a hydrogen-like model (on r2SCAN's band mass) gives Sn at the In position in InGaN2 (space group I-42d) (remark: a hydrogen-like estimate) a defect's donor level by HSE06, below the conduction-band bottom of 0.01 eV and a defect's deepest level by HSE06, from the nearer band edge of 0.01 eV.